First-principles data

orthorhombic Ta3BeN (space group Cmcm); r²SCAN; net moment: 0.00 μB/formula unit
cubic Pd3ThTe4 (space group Pm-3n); r2SCAN+rVV10; magnetic moment per formula unit: 0.00 μB